First-principles data

| compound | measured | method | remark | result |
|---|---|---|---|---|
| B2 NiSi | NiSi (Pnma): standard entropy = 44.4 J/(mol K) (298 K) | DFT-r2SCAN | - | vibrational entropy (50 K) 5.2 J/(mol K); vibrational entropy (100 K) 17.6 J/(mol K); vibrational entropy (200 K) 41.2 J/(mol K); vibrational entropy (298 K) 58.4 J/(mol K); vibrational entropy (600 K) 91.6 J/(mol K); vibrational entropy (1000 K) 116.6 J/(mol K) |
| amorphous HfO2–BaO–TiO2 (48 mol% HfO2, 40 mol% BaO, 12 mol% TiO2) | - | r2SCAN+rVV10 | a learned potential made the glass | vibrational entropy at 300 K 2.95 k_B per atom; zero-point energy 59.0 meV/atom |